First-principles data

Compound & Symmetry & Functional & Result \\
\hline
SrCaO2 & R-3m & r²SCAN & molar heat capacity at constant volume at 50 K 12.0 J/(mol K); molar heat capacity at constant volume at 100 K 41.2 J/(mol K); molar heat capacity at constant volume at 200 K 74.8 J/(mol K); molar heat capacity at constant volume at 298 K 86.8 J/(mol K); molar heat capacity at constant volume at 600 K 96.4 J/(mol K); molar heat capacity at constant volume at 1000 K 98.4 J/(mol K) \\
orthorhombic ZnCaO$_{2}$ & Pnma & r²SCAN & vibrational entropy at 50 K 4.8 J/(mol K); vibrational entropy at 100 K 20.8 J/(mol K); vibrational entropy at 200 K 57.6 J/(mol K); vibrational entropy at 298 K 88.0 J/(mol K); vibrational entropy at 600 K 151.2 J/(mol K); vibrational entropy at 1000 K 200.4 J/(mol K) \\